| crystal | symmetry | system | functional | remark | surface energy per unit area [J/m2] |
|---|---|---|---|---|---|
| alpha-PbO₂ | Pbcn, No. 60 | (111) facet | r2SCAN | - | 0.89 |
| Ta₂WMo₆ | C2/m, No. 12 | (100) facet, slab thickness = 12.2 Å | HSE06 | doubtful: it includes the strain energy of another functional's geometry | 3.45 |
| TlBa16Cu31O32 | C2/m | (001) surface | r2SCAN | may be polar | 0.76 |
| CsMgCl3·6H2O | C2/c | (100) surface | r2SCAN | - | 0.17 |
| MgBe₃Te₄ | I-42m, No. 121 | (102) facet | r2SCAN | - | 0.37 |
| MnCo6Al5 | Cmmm | (001) surface, ending in half a plane of Al over 3 Co | r2SCAN | - | 2.82 |
| Pd2AsTe | P21/c | (010) surface, 12.9 Å film | HSE06 | doubtful: it includes the strain energy of another functional's geometry | 0.71 |
| Sr₂NbO₄ | I4/mmm, No. 139 | (001) facet | r2SCAN | - | 0.87 |
| TmCoGe | Pnma, No. 62 | (101) facet | r2SCAN | - | 1.26 |
| MgCdSe2 | P-4m2 | (100) surface | r2SCAN+rVV10 | - | 0.56 |
| YbBr2 | Pnnm | (110) surface, 9.3 Å film | PBEsol | - | 0.21 |
| PbBiTe₄ | R-3m, No. 166 | (01-18) facet | r2SCAN | - | 0.30 |